r2SCAN+U gives MgCo2(PO4)2 (space group P21/c) a bulk modulus K of 87 GPa. r2SCAN+U shifted to the HSE06 gap predicts that Mg2FeV3O11 (space group P-1) has a zero-frequency electronic refractive index of 2.08, an electronic part of the relative permittivity (εel) of 4.34, a n(589 nm) of 2.16, a long-wavelength birefringence of 0.063, a 589 nm birefringence of 0.072 and an Abbe value of 18. r2SCAN+U+rVV10 gives CsTlCrCl₆ (space group P312, trigonal) a calculated energy band gap of 0.50 eV. PBEsol predicts that Na₂LiOCl (space group P4/mmm, tetragonal) has a G_VRH of 28.12 GPa, an isotropic Young's modulus in the Voigt–Reuss–Hill (VRH) scheme of 68.59 GPa, an elastic stiffness constant C11 of 78.44 GPa, an elastic stiffness constant C12 of 18.08 GPa and an elastic stiffness constant C13 of 18.30 GPa. r2SCAN+rVV10 predicts that YPtSb(110) (F4̄3m) on GdScO₃(001) (Pnma) has an interfacial work of separation of 1.29 J m⁻², a shortest interatomic distance across the interface of 2.16 Å and an interface dipole of 0.663 eV. r2SCAN gives NiCu₅Au₆ (space group Immm, orthorhombic) a Drude plasma energy ħΩ_p of 6.82 eV, an rms band velocity at the Fermi level of 8.66 ×10⁵ m/s, a figure of merit ρ0λ of 9.62 ×10⁻¹⁶ Ω m², a ħω_p,min of 6.60 eV, a ħω_p (max) of 7.02 eV and an electrical resistivity times electron mean free path (ρ·λ) for transport along the best axis of 9.11 ×10⁻¹⁶ Ω m². r2SCAN+rVV10 with HSE06 band edges predicts that Vac_{Cd} in AgCuCdSnSe₄ (space group I4̄, tetragonal) (under the most favorable growth conditions for the defect) (remark: further charges may be stable) has a formation energy in the +1 charge state with the Fermi level at the valence band maximum of 1.68 eV, a formation energy in the 0 charge state with the Fermi level at the valence band maximum of 1.48 eV, a formation energy in the -1 charge state with the Fermi level at the valence band maximum of 1.60 eV and a formation energy in the -2 charge state with the Fermi level at the valence band maximum of 1.82 eV. r2SCAN gives amorphous Co61Ni29Ta10 (remark: a learned potential made the glass; some cells are partly ordered) a harmonic lattice specific heat CV at 500 K of 0.341 J g⁻¹ K⁻¹ and a harmonic lattice specific heat CV at 600 K of 0.344 J g⁻¹ K⁻¹. HSEsol gives Ga_{Si} (next to 6 Ca and 3 Sr) in SrCaSi (space group P31m, trigonal) (1 in every 9 substituted) (remark: doubtful) a calculated energy separation between the highest filled and lowest empty states of 0.050 eV. r2SCAN gives Cr2FeNi (space group Pmmm) a Drude plasma energy ħΩ_p of 3.82 eV, an rms band velocity at the Fermi level of 3.42 ×10⁵ m/s, a figure of merit ρ0λ of 12.8 ×10⁻¹⁶ Ω m², a ħω_p,min of 3.43 eV, a ħω_p (max) of 4.34 eV and an electrical resistivity times electron mean free path (ρ·λ) for transport along the best axis of 9.43 ×10⁻¹⁶ Ω m². r2SCAN+rVV10 predicts that amorphous Sb48Te29Se23 (remark: a learned potential made the glass) has a harmonic lattice specific heat CV at 500 K of 0.218 J g⁻¹ K⁻¹ and a harmonic lattice specific heat CV at 600 K of 0.218 J g⁻¹ K⁻¹. r2SCAN predicts that LiHoP4O12 (space group C2/c) has a one-dimensional rms displacement of Li atoms at 0 K of 0.084 Å, a one-dimensional rms displacement of Ho atoms at 0 K of 0.032 Å, a one-dimensional rms displacement of P atoms at 0 K of 0.041 Å and a one-dimensional rms displacement of O atoms at 0 K of 0.059 Å.